Simulation summary

r²SCAN shifted to the HSE06 gap + spin-orbit coupling gives KTlPb₂Cl₆ (R3, no. 146) a no(589 nm) of 2.09 and a c-axis refractive index at 589 nm of 2.04.

Experiment gives MgSiO3 (clinoenstatite, P21/c) a refractive index of 1.66 (at 589 nm). Experiment gives MgSiO3 (enstatite) a refractive index of 1.65 (approximate average index). r²SCAN shifted to the HSE06 gap predicts that MgSiO₃ (Pbcn, no. 60) has a refractive index at 589 nm for light polarized along a of 1.63, a nb(589 nm) of 1.62 and a c-axis refractive index at 589 nm of 1.61.

r²SCAN shifted to the HSE06 gap predicts that kesterite Ag₂ZnSnS₄ has a no(589 nm) of 2.83 and a c-axis refractive index at 589 nm of 2.70.

r²SCAN shifted to the HSE06 gap gives Na₂CeTeO₆ (R3̄, no. 148) a no(589 nm) of 1.99 and a c-axis refractive index at 589 nm of 1.97.

r²SCAN+rVV10 shifted to the HSE06 gap predicts that NaMgInCl₆ (P3̄1c, no. 163) has a no(589 nm) of 1.77 and a c-axis refractive index at 589 nm of 1.75.

r²SCAN+U shifted to the HSE06 gap gives CaMg14CoO16 (Pmmm) a refractive index at 589 nm for light polarized along a of 1.75, a nb(589 nm) of 1.74 and a c-axis refractive index at 589 nm of 1.73.

In experiments on CdGeP2 (I-42d), the refractive index is 3.4403 (at 850 nm, in the basal plane, 300 K) and the refractive index is 3.1563 (single crystal, at 10600 nm, along c). r²SCAN shifted to the HSE06 gap predicts that chalcopyrite CdGeP₂ has a no(589 nm) of 3.76 and a c-axis refractive index at 589 nm of 3.79.

r²SCAN+rVV10 shifted to the HSE06 gap predicts that Fr₂NbOCl₅ (I4mm, no. 107) has a no(589 nm) of 1.88 and a c-axis refractive index at 589 nm of 1.83.

r²SCAN shifted to the HSE06 gap predicts that SrAg₂V₄O₁₂ (P4/nbm, no. 125) has a no(589 nm) of 2.22 and a c-axis refractive index at 589 nm of 2.32.

r²SCAN shifted to the HSE06 gap gives Rb₂AuPuO₆ (I4/mmm, no. 139) a no(589 nm) of 3.78 and a c-axis refractive index at 589 nm of 2.12.

When Pb(OH)2 (orthorhombic, Pca21) is measured, the refractive index is 2.229 (at 589 nm). r²SCAN shifted to the HSE06 gap predicts that Pb(OH)₂ (Cm, no. 8) has a n at 589 nm along the indicatrix axis 6° from the crystallographic c axis of 2.11, a refractive index at 589 nm for light polarized almost perpendicular to the bc plane of 2.12 and a nb(589 nm) of 2.15.

r²SCAN+U shifted to the HSE06 gap predicts that ZnV₄(PO₄)₆ (P1̄, no. 2) has a n at 589 nm along the indicatrix axis 23° from the crystallographic c axis of 1.96, an index of refraction at 22° to the b-axis for a wavelength of 589 nm of 2.00 and a refractive index at 589 nm in a direction 15° from the a axis of 2.17.

r²SCAN+rVV10 shifted to the HSE06 gap gives C4H18Cl6Hg3N2O2S2 (P-1) an index of refraction at 47° to the b-axis for a wavelength of 589 nm of 1.85, a n at 589 nm along the indicatrix axis 28° from the crystallographic c axis of 1.92 and a refractive index at 589 nm for light polarized almost perpendicular to the bc plane of 1.98.

r²SCAN shifted to the HSE06 gap gives PtCrGeO₆ (P4₂nm, no. 102) a no(589 nm) of 1.12 and a c-axis refractive index at 589 nm of 2.26.

r²SCAN shifted to the HSE06 gap predicts that Ag3(PF6)Cl2 (C2/m) has a refractive index at 589 nm in a direction 34° from the a axis of 1.67, a nb(589 nm) of 1.71 and a n at 589 nm along the indicatrix axis 38° from the crystallographic c axis of 1.76.

r²SCAN+rVV10 shifted to the HSE06 gap gives RbErCdBr₆ (P3̄1c, no. 163) a no(589 nm) of 1.83 and a c-axis refractive index at 589 nm of 1.81.

r²SCAN shifted to the HSE06 gap + spin-orbit coupling gives SrPbS₂ (P4/mmm, no. 123) a no(589 nm) of 3.54 and a c-axis refractive index at 589 nm of 3.64.

r²SCAN shifted to the HSE06 gap + spin-orbit coupling predicts that Cs₂Pb₂Cl₅F (Amm2, no. 38) has a refractive index at 589 nm for light polarized along a of 2.22, a nb(589 nm) of 1.93 and a c-axis refractive index at 589 nm of 2.15.

r²SCAN shifted to the HSE06 gap gives Li₃VO₄·6H₂O (R3, no. 146) a no(589 nm) of 1.62 and a c-axis refractive index at 589 nm of 1.63.

r²SCAN shifted to the HSE06 gap + spin-orbit coupling gives Rb₂UO₂Cl₄ (C2/m, no. 12) a n at 589 nm along the indicatrix axis 42° from the crystallographic c axis of 1.73, a refractive index at 589 nm in a direction 31° from the a axis of 1.75 and a nb(589 nm) of 1.77.

r²SCAN shifted to the HSE06 gap + spin-orbit coupling predicts that Rb₄TlI₅ (Immm, no. 71) has a refractive index at 589 nm for light polarized along a of 1.90, a nb(589 nm) of 1.92 and a c-axis refractive index at 589 nm of 1.89.

r²SCAN+U shifted to the HSE06 gap predicts that Mn₃Fe₂Sb(PO₄)₆ (P1, no. 1) has a refractive index approximately perpendicular to (001) at a wavelength of 589 nm of 1.75, an index of refraction at 7° to the b-axis for a wavelength of 589 nm of 1.91 and a refractive index at 589 nm in a direction 7° from the a axis of 1.98.

r²SCAN+rVV10 shifted to the HSE06 gap predicts that K₃Tb₂TmSe₆ (C2/m, no. 12) has a RI (λ = 589 nm, ⊥ ab plane) of 2.30, a refractive index at 589 nm for light polarized along a of 2.48 and a nb(589 nm) of 2.48.

r²SCAN shifted to the HSE06 gap predicts that Sr₂Pb₂SmCu₃O₈ (P4/mmm, no. 123) has a no(589 nm) of 2.74 and a c-axis refractive index at 589 nm of 2.48.

r²SCAN+rVV10 shifted to the HSE06 gap predicts that Ra2MnAs2 (Ibam) has a refractive index at 589 nm for light polarized along a of 3.66, a nb(589 nm) of 3.56 and a c-axis refractive index at 589 nm of 4.17.

r²SCAN+rVV10 shifted to the HSE06 gap predicts that Rb₂Ag₂ZrSe₄ (C222, no. 21) has a refractive index at 589 nm for light polarized along a of 2.49, a nb(589 nm) of 2.46 and a c-axis refractive index at 589 nm of 2.47.

r²SCAN shifted to the HSE06 gap gives Dy3BiO7 (Cmcm) a refractive index at 589 nm for light polarized along a of 2.17, a nb(589 nm) of 2.13 and a c-axis refractive index at 589 nm of 2.09.

r²SCAN+rVV10 shifted to the HSE06 gap gives CsKPb₂As₂ (P3m1, no. 156) a no(589 nm) of 4.09 and a c-axis refractive index at 589 nm of 3.02.

r²SCAN shifted to the HSE06 gap gives Y6CdSi2S14 (P3) a no(589 nm) of 2.66 and a c-axis refractive index at 589 nm of 2.67.

r²SCAN+rVV10 shifted to the HSE06 gap predicts that RbLaSiSe₄ (P2₁/m, no. 11) has a n at 589 nm along the indicatrix axis 30° from the crystallographic c axis of 2.37, a nb(589 nm) of 2.47 and a refractive index at 589 nm in a direction 11° from the a axis of 2.50.

r²SCAN+rVV10 shifted to the HSE06 gap predicts that Tl2HfBr4Cl2 (C2/m) has a refractive index at 589 nm in a direction 51° from the a axis of 2.14, a nb(589 nm) of 2.15 and a n at 589 nm along the indicatrix axis 14° from the crystallographic c axis of 2.18.

r²SCAN+U shifted to the HSE06 gap gives NiSn(BO3)2 (R-3) a no(589 nm) of 1.88 and a c-axis refractive index at 589 nm of 1.79.